Calculated properties

[r2SCAN + SOC] aluminum tetraoxycarbide in Cmc21, No. 36, positive charge carriers (holes) (remark: The holes are so heavy that they may hop rather than move in bands, which the calculation assumes): Seebeck coefficient at 600 K (doping 1e+18 per cm³) = 856 μV/K, Seebeck coefficient at 600 K (doping 1e+19 per cm³) = 658 μV/K, Seebeck coefficient at 600 K (doping 1e+20 per cm³) = 460 μV/K, Seebeck coefficient at 600 K (doping 1e+21 per cm³) = 260 μV/K
[r2SCAN + SOC] NZP-type BaO24P6Ti4, positive charge carriers (holes) (remark: The holes are so heavy that they may hop rather than move in bands, which the calculation assumes): Seebeck coefficient at 600 K (doping 1e+18 per cm³) = 826 μV/K, Seebeck coefficient at 600 K (doping 1e+19 per cm³) = 628 μV/K, Seebeck coefficient at 600 K (doping 1e+20 per cm³) = 429 μV/K, Seebeck coefficient at 600 K (doping 1e+21 per cm³) = 230 μV/K
[HSE06 + SOC] MgSeO3·2H2O in P21/c, No. 14, positive charge carriers (holes) (remark: The holes are so heavy that they may hop rather than move in bands, which the calculation assumes): Seebeck coefficient at 600 K (doping 1e+18 per cm³) = 792 μV/K, Seebeck coefficient at 600 K (doping 1e+19 per cm³) = 593 μV/K, Seebeck coefficient at 600 K (doping 1e+20 per cm³) = 396 μV/K, Seebeck coefficient at 600 K (doping 1e+21 per cm³) = 203 μV/K
[r2SCAN + SOC] Sr3Ca2Si2N6 in C2/c, holes: Seebeck coefficient at 600 K (doping 1e+18 per cm³) = 659 μV/K, Seebeck coefficient at 600 K (doping 1e+19 per cm³) = 461 μV/K, Seebeck coefficient at 600 K (doping 1e+20 per cm³) = 268 μV/K, Seebeck coefficient at 600 K (doping 1e+21 per cm³) = 106 μV/K
[HSE06 + SOC] scandium tantalate in C2/c, No. 15, positive charge carriers (holes): Seebeck coefficient at 600 K (doping 1e+18 per cm³) = 762 μV/K, Seebeck coefficient at 600 K (doping 1e+19 per cm³) = 564 μV/K, Seebeck coefficient at 600 K (doping 1e+20 per cm³) = 366 μV/K, Seebeck coefficient at 600 K (doping 1e+21 per cm³) = 173 μV/K
[HSE06 + SOC] orthorhombic perovskite potassium calcium fluoride, positive charge carriers (holes) (remark: The holes are so heavy that they may hop rather than move in bands, which the calculation assumes): Seebeck coefficient at 600 K (doping 1e+18 per cm³) = 940 μV/K, Seebeck coefficient at 600 K (doping 1e+19 per cm³) = 742 μV/K, Seebeck coefficient at 600 K (doping 1e+20 per cm³) = 544 μV/K, Seebeck coefficient at 600 K (doping 1e+21 per cm³) = 346 μV/K
[HSE06 + SOC] Sr6SeS5 in C2/m, electrons: Seebeck coefficient at 600 K (doping 1e+18 per cm³) = -583 μV/K, Seebeck coefficient at 600 K (doping 1e+19 per cm³) = -385 μV/K, Seebeck coefficient at 600 K (doping 1e+20 per cm³) = -196 μV/K, Seebeck coefficient at 600 K (doping 1e+21 per cm³) = -56 μV/K
[r2SCAN + SOC] Sr2SeS in R-3m, electrons: Seebeck coefficient at 600 K (doping 1e+18 per cm³) = -584 μV/K, Seebeck coefficient at 600 K (doping 1e+19 per cm³) = -387 μV/K, Seebeck coefficient at 600 K (doping 1e+20 per cm³) = -198 μV/K, Seebeck coefficient at 600 K (doping 1e+21 per cm³) = -61 μV/K
[r2SCAN + SOC] BCu2GaSe4 in I-4, No. 82, positive charge carriers (holes): Seebeck coefficient at 600 K (doping 1e+18 per cm³) = 661 μV/K, Seebeck coefficient at 600 K (doping 1e+19 per cm³) = 464 μV/K, Seebeck coefficient at 600 K (doping 1e+20 per cm³) = 278 μV/K, Seebeck coefficient at 600 K (doping 1e+21 per cm³) = 130 μV/K
[r2SCAN + SOC] K3ScV2O8 in P-3m1, electrons: Seebeck coefficient at 600 K (doping 1e+18 per cm³) = -711 μV/K, Seebeck coefficient at 600 K (doping 1e+19 per cm³) = -513 μV/K, Seebeck coefficient at 600 K (doping 1e+20 per cm³) = -317 μV/K, Seebeck coefficient at 600 K (doping 1e+21 per cm³) = -138 μV/K
[r2SCAN + SOC] B2 FeTi, positive charge carriers (holes) (remark: The undoped crystal's own electrons and holes change the coefficient by 10 μV/K or more up to 10²¹ per cm³ at 300 K, up to 10²¹ at 600 K and up to 10²¹ at 900 K, and the second set's often at heavier doping and lower temperature too. Those values hang on the overlap, and on giving electrons and holes the same relaxation time. HSE06 gives these bands no gap): Seebeck coefficient at 600 K (doping 1e+18 per cm³) = 9 μV/K, Seebeck coefficient at 600 K (doping 1e+19 per cm³) = 9 μV/K, Seebeck coefficient at 600 K (doping 1e+20 per cm³) = 9 μV/K, Seebeck coefficient at 600 K (doping 1e+21 per cm³) = 10 μV/K
[r2SCAN + SOC] LiN3Si2 in Cmc21, No. 36, positive charge carriers (holes): Seebeck coefficient at 600 K (doping 1e+18 per cm³) = 767 μV/K, Seebeck coefficient at 600 K (doping 1e+19 per cm³) = 568 μV/K, Seebeck coefficient at 600 K (doping 1e+20 per cm³) = 370 μV/K, Seebeck coefficient at 600 K (doping 1e+21 per cm³) = 177 μV/K
[HSE06 + SOC] AsCaZn in C2/m, No. 12, positive charge carriers (holes): Seebeck coefficient at 600 K (doping 1e+18 per cm³) = 549 μV/K, Seebeck coefficient at 600 K (doping 1e+19 per cm³) = 354 μV/K, Seebeck coefficient at 600 K (doping 1e+20 per cm³) = 170 μV/K, Seebeck coefficient at 600 K (doping 1e+21 per cm³) = 56 μV/K
[r2SCAN + SOC] PrRh3C in Pm-3m, holes (remark: The undoped crystal's own electrons and holes change the coefficient by 10 μV/K or more up to 10²¹ per cm³ at 300 K, up to 10²¹ at 600 K and up to 10²¹ at 900 K, and the second set's often at heavier doping and lower temperature too. Those values, of which some even have their sign reversed, hang on the overlap, and on giving electrons and holes the same relaxation time. r2SCAN can close a real gap. In the DFT code and without spin-orbit coupling, HSE06 gives these bands no gap): Seebeck coefficient at 600 K (doping 1e+18 per cm³) = -11 μV/K, Seebeck coefficient at 600 K (doping 1e+19 per cm³) = -11 μV/K, Seebeck coefficient at 600 K (doping 1e+20 per cm³) = -11 μV/K, Seebeck coefficient at 600 K (doping 1e+21 per cm³) = -5 μV/K
[r2SCAN + SOC] FeSi-type AlPt, free carriers (electrons) (remark: The undoped crystal's own electrons and holes change the coefficient by 10 μV/K or more up to 10²¹ per cm³ at 300 K, up to 10²¹ at 600 K and up to 10²¹ at 900 K, and the second set's often at heavier doping and lower temperature too. Those values, of which some even have their sign reversed, hang on the overlap, and on giving electrons and holes the same relaxation time. HSE06 gives these bands no gap): Seebeck coefficient at 600 K (doping 1e+18 per cm³) = 34 μV/K, Seebeck coefficient at 600 K (doping 1e+19 per cm³) = 33 μV/K, Seebeck coefficient at 600 K (doping 1e+20 per cm³) = 32 μV/K, Seebeck coefficient at 600 K (doping 1e+21 per cm³) = 6 μV/K
[HSE06 + SOC] orpiment (arsenic trisulfide) in P21/c, No. 14, free carriers (electrons): Seebeck coefficient at 600 K (doping 1e+18 per cm³) = -710 μV/K, Seebeck coefficient at 600 K (doping 1e+19 per cm³) = -512 μV/K, Seebeck coefficient at 600 K (doping 1e+20 per cm³) = -314 μV/K, Seebeck coefficient at 600 K (doping 1e+21 per cm³) = -123 μV/K
[HSE06 + SOC] As2K2Si in Ibam, No. 72, free carriers (electrons): Seebeck coefficient at 600 K (doping 1e+18 per cm³) = -632 μV/K, Seebeck coefficient at 600 K (doping 1e+19 per cm³) = -435 μV/K, Seebeck coefficient at 600 K (doping 1e+20 per cm³) = -243 μV/K, Seebeck coefficient at 600 K (doping 1e+21 per cm³) = -101 μV/K
[HSE06 + SOC] LiMgAuSn in F-43m, electrons: Seebeck coefficient at 600 K (doping 1e+18 per cm³) = -1 μV/K, Seebeck coefficient at 600 K (doping 1e+19 per cm³) = -1 μV/K, Seebeck coefficient at 600 K (doping 1e+20 per cm³) = -1 μV/K, Seebeck coefficient at 600 K (doping 1e+21 per cm³) = -3 μV/K
[HSE06 + SOC] BiGaMg2O6 in R3, No. 146, free carriers (electrons): Seebeck coefficient at 600 K (doping 1e+18 per cm³) = -458 μV/K, Seebeck coefficient at 600 K (doping 1e+19 per cm³) = -264 μV/K, Seebeck coefficient at 600 K (doping 1e+20 per cm³) = -102 μV/K
[r2SCAN + SOC] Au2TeS in Cm, holes (remark: The undoped crystal's own electrons and holes change the coefficient by 10 μV/K or more up to 10²⁰ per cm³ at 300 K, up to 10²¹ at 600 K and up to 10²¹ at 900 K, and the second set's often at heavier doping and lower temperature too. Those values, of which some even have their sign reversed, hang on the overlap, and on giving electrons and holes the same relaxation time. r2SCAN can close a real gap. HSE06 gives these bands no gap): Seebeck coefficient at 600 K (doping 1e+18 per cm³) = -12 μV/K, Seebeck coefficient at 600 K (doping 1e+19 per cm³) = -11 μV/K, Seebeck coefficient at 600 K (doping 1e+20 per cm³) = 5 μV/K, Seebeck coefficient at 600 K (doping 1e+21 per cm³) = 57 μV/K
[HSE06 + SOC] Pt3Ga7 in Im-3m, electrons: Seebeck coefficient at 600 K (doping 1e+18 per cm³) = -1 μV/K, Seebeck coefficient at 600 K (doping 1e+19 per cm³) = -1 μV/K, Seebeck coefficient at 600 K (doping 1e+20 per cm³) = -1 μV/K, Seebeck coefficient at 600 K (doping 1e+21 per cm³) = 2 μV/K
[HSE06 + SOC] CdBeSe2 in I-42d, holes: Seebeck coefficient at 600 K (doping 1e+18 per cm³) = 607 μV/K, Seebeck coefficient at 600 K (doping 1e+19 per cm³) = 411 μV/K, Seebeck coefficient at 600 K (doping 1e+20 per cm³) = 227 μV/K, Seebeck coefficient at 600 K (doping 1e+21 per cm³) = 92 μV/K
[r2SCAN + SOC] sodium diselenide in P63/mmc, No. 194, free carriers (electrons) (remark: The undoped crystal's own electrons and holes change the coefficient by 10 μV/K or more up to 10¹⁸ per cm³ at 900 K, and the second set's often at heavier doping and lower temperature too. Those values hang on the gap, and on giving electrons and holes the same relaxation time. r2SCAN usually makes a gap too narrow. HSE06 gives these bands a gap of 1.27 eV): Seebeck coefficient at 600 K (doping 1e+18 per cm³) = -458 μV/K, Seebeck coefficient at 600 K (doping 1e+19 per cm³) = -266 μV/K, Seebeck coefficient at 600 K (doping 1e+20 per cm³) = -116 μV/K
[r2SCAN + SOC] BaCa2Sb2 in P-3m1, No. 164, free carriers (electrons): Seebeck coefficient at 600 K (doping 1e+18 per cm³) = -621 μV/K, Seebeck coefficient at 600 K (doping 1e+19 per cm³) = -423 μV/K, Seebeck coefficient at 600 K (doping 1e+20 per cm³) = -231 μV/K, Seebeck coefficient at 600 K (doping 1e+21 per cm³) = -77 μV/K
[HSE06 + SOC] spinel magnesium gallate in Fd-3m, No. 227, free carriers (electrons): Seebeck coefficient at 600 K (doping 1e+18 per cm³) = -433 μV/K, Seebeck coefficient at 600 K (doping 1e+19 per cm³) = -240 μV/K, Seebeck coefficient at 600 K (doping 1e+20 per cm³) = -84 μV/K
[HSE06 + SOC] BeHgS2 in Pna21, No. 33, free carriers (electrons): Seebeck coefficient at 600 K (doping 1e+18 per cm³) = -414 μV/K, Seebeck coefficient at 600 K (doping 1e+19 per cm³) = -224 μV/K, Seebeck coefficient at 600 K (doping 1e+20 per cm³) = -79 μV/K
[r2SCAN + SOC] InMo3Se3 in P63/m, No. 176, free carriers (electrons) (remark: The undoped crystal's own electrons and holes change the coefficient by 10 μV/K or more up to 10²⁰ per cm³ at 300 K, up to 10²⁰ at 600 K and up to 10²¹ at 900 K, and the second set's often at heavier doping and lower temperature too. Those values, of which some even have their sign reversed, hang on the overlap, and on giving electrons and holes the same relaxation time. r2SCAN can close a real gap. HSE06 gives these bands no gap): Seebeck coefficient at 600 K (doping 1e+18 per cm³) = 1 μV/K, Seebeck coefficient at 600 K (doping 1e+19 per cm³) = 0 μV/K, Seebeck coefficient at 600 K (doping 1e+21 per cm³) = -14 μV/K
[r2SCAN + SOC] C2CaO6Zn in R-3, No. 148, positive charge carriers (holes): Seebeck coefficient at 600 K (doping 1e+18 per cm³) = 816 μV/K, Seebeck coefficient at 600 K (doping 1e+19 per cm³) = 618 μV/K, Seebeck coefficient at 600 K (doping 1e+20 per cm³) = 420 μV/K, Seebeck coefficient at 600 K (doping 1e+21 per cm³) = 225 μV/K
[HSE06 + SOC] Ba5N6Ti2 in P-1, No. 2, positive charge carriers (holes): Seebeck coefficient at 600 K (doping 1e+18 per cm³) = 753 μV/K, Seebeck coefficient at 600 K (doping 1e+19 per cm³) = 555 μV/K, Seebeck coefficient at 600 K (doping 1e+20 per cm³) = 356 μV/K, Seebeck coefficient at 600 K (doping 1e+21 per cm³) = 156 μV/K
[HSE06 + SOC] Mg3O4Zn in Cmmm, No. 65, free carriers (electrons): Seebeck coefficient at 600 K (doping 1e+18 per cm³) = -439 μV/K, Seebeck coefficient at 600 K (doping 1e+19 per cm³) = -246 μV/K, Seebeck coefficient at 600 K (doping 1e+20 per cm³) = -89 μV/K
[HSE06 + SOC] F2O3Sr2Ti in P4/nmm, No. 129, free carriers (electrons): Seebeck coefficient at 600 K (doping 1e+18 per cm³) = -608 μV/K, Seebeck coefficient at 600 K (doping 1e+19 per cm³) = -410 μV/K, Seebeck coefficient at 600 K (doping 1e+20 per cm³) = -212 μV/K, Seebeck coefficient at 600 K (doping 1e+21 per cm³) = -45 μV/K
[r2SCAN + SOC] BiGaRh2S6 in P21/m, No. 11, positive charge carriers (holes) (remark: The undoped crystal's own electrons and holes change the coefficient by 10 μV/K or more up to 10¹⁸ per cm³ at 600 K and up to 10¹⁹ at 900 K, and the second set's often at heavier doping and lower temperature too. Those values hang on the gap, and on giving electrons and holes the same relaxation time. r2SCAN usually makes a gap too narrow. HSE06 gives these bands a gap of 1.55 eV): Seebeck coefficient at 600 K (doping 1e+18 per cm³) = 611 μV/K, Seebeck coefficient at 600 K (doping 1e+19 per cm³) = 428 μV/K, Seebeck coefficient at 600 K (doping 1e+20 per cm³) = 234 μV/K, Seebeck coefficient at 600 K (doping 1e+21 per cm³) = 81 μV/K